Simulation summary

When Au2CsTl (R-3m) is calculated with r2SCAN+rVV10, the unit cell volume (hexagonal axes, Z = 3) is 387.1 Å³. When NiWF6 (R-3) is calculated with DFT-r2SCAN, the cell volume (hexagonal axes, 24 atoms) is 304.0 Å³ and the volume per atom is 12.67 Å³.